beta-PtI₂ in P2₁/c
functional: PET-OMat-S (machine-learned potential)
volume of the unit cell: 475.8 Å³
number of atoms in the cell: 12
volume per atom: 39.65 Å³

Sr₂Cu₃Ga₄Al in P-4m2
functional: r2SCAN meta-GGA
unit-cell volume: 191.6 Å³
number of formula units Z: 1

Hg5S3Se2 in C2
functional: PET-OMat-S (machine-learned potential)
cell volume (20 atoms): 569.2 Å³

Rb₂ScGaBr₆ in R-3
functional: vdW-DF3-opt1
cell volume (hexagonal axes): 984.9 Å³
number of atoms in the cell: 30

TlPaO₃ in Pm-3m
functional: HSE06 hybrid DFT
unit cell volume (Z = 1): 83.20 Å³

MnPd₂ in Pnma
functional: r2SCAN meta-GGA
volume of the unit cell (12 atoms): 178.7 Å³

Nb₂Zn₃Ga₃ in R-3m
functional: r2SCAN meta-GGA
volume of the conventional unit cell (hexagonal axes, Z = 3): 362.4 Å³
volume per atom: 15.10 Å³

Y₂AlGaO₆ in P2₁/c
functional: r2SCAN meta-GGA
conventional cell volume (20 atoms): 211.7 Å³
volume per atom: 10.58 Å³

Y₃ScAl₄O₁₂ in Pm
functional: DFT (PBEsol)
volume of the conventional unit cell (20 atoms): 198.7 Å³

NbW2Pd3 in P4/mmm
functional: vdW-DF3-opt2
volume of the conventional unit cell: 92.54 Å³
number of formula units Z: 1

MoPtSi in Pnma
functional: r2SCAN meta-GGA
cell volume V: 173.2 Å³
number of atoms in the cell: 12
volume per atom: 14.43 Å³

V2Co3 in Cmcm
functional: DFT (PBEsol)
volume of the unit cell: 221.1 Å³
number of formula units Z: 4
volume per atom: 11.06 Å³